Computed values

[r2SCAN+rVV10 with HSE06 band edges] ScSb3Te6 (R-3m, no. 166), Pm_Sb, in the growth that favours it most: defect formation energy ΔHD,q (q = +2, EF = EV) = 1.41 eV, defect formation energy ΔHD,q (q = 0, EF = EV) = 0.43 eV